{"formula": "tetragonal TlKH2Br4", "sg": "I422, no. 97", "case": "constrained to the KTlH2Cl4 lattice", "xc": "PBEsol", "lowest Γ-point phonon frequency excluding acoustic modes (imaginary reported as negative) [1/cm]": 13.77, "⟨ε∞⟩": 4.359, "directionally averaged long-wavelength refractive index": 2.088, "birefringence (ne − no)": -0.189}
{"formula": "tetragonal Ga4Ag4Mg5", "sg": "I4/m, no. 87", "xc": "r2SCAN", "spectral reflectance R(λ) at 450 nm [%]": 81, "spectral reflectance R(λ) at 550 nm [%]": 80, "spectral reflectance R(λ) at 633 nm [%]": 79, "spectral reflectance R(λ) at 650 nm [%]": 79}
{"formula": "orthorhombic InS", "sg": "Pnnm", "xc": "r2SCAN+rVV10 with independent particles and HSE06's gap, at 589 nm", "Δn at 589 nm (for hν < direct Eg)": 0.609, "refractive index at 589 nm (for photon energies below the direct gap)": 3.22}
{"formula": "trigonal (CH3NH3)2AgInBr6", "sg": "P-3, no. 147", "xc": "r2SCAN+rVV10 shifted to the HSE06 gap", "refractive index n (λ → ∞)": 1.84, "ion-clamped dielectric constant": 3.37, "n(589 nm)": 1.88, "Δn (long-wavelength limit)": 0.034, "birefringence at 589 nm": 0.035, "Abbe number": 29}